First-principles data

Within r²SCAN, tetragonal BaAu2Zn9 (I41/amd) is found to have a density of states at the Fermi energy of 0.32 per eV per atom. tetragonal Ca2Ni4AlSn3 (P-4m2) was studied in r²SCAN, where its density of states at the Fermi energy equals 0.60 per eV per atom. orthorhombic WRu3 (Pmmn) was studied in r²SCAN, where its density of states at the Fermi energy equals 0.99 per eV per atom. orthorhombic Zr3RhS (Cmcm) was studied in r²SCAN, where its density of states at the Fermi energy equals 0.38 per eV per atom. Within r²SCAN, trigonal RhRuNbO6 (P-31c) is found to have a density of states at the Fermi energy of 0.30 per eV per atom. Within r²SCAN, monoclinic Sc6SiSe5 (C2/m) is found to have a density of states at the Fermi energy of 0.50 per eV per atom. rhombohedral BaAu6Si (R-3m) was studied in r²SCAN, where its density of states at the Fermi energy equals 0.35 per eV per atom. Within r²SCAN, MgNiPdSn (F-43m) is found to have a density of states at the Fermi energy of 0.42 per eV per atom. Within r²SCAN, monoclinic CaAg2InF8 (P2/m) is found to have a density of states at the Fermi energy of 0.25 per eV per atom. tetragonal YIr3P (I4mm) was studied in r²SCAN, where its density of states at the Fermi energy equals 0.51 per eV per atom. trigonal Ti2TaS6 (P-31m) was studied in r2SCAN+rVV10, where its density of states at the Fermi energy equals 0.40 per eV per atom. Within r²SCAN, orthorhombic manganese diphosphide (Pnnm) is found to have a density of states at the Fermi energy of 0.31 per eV per atom.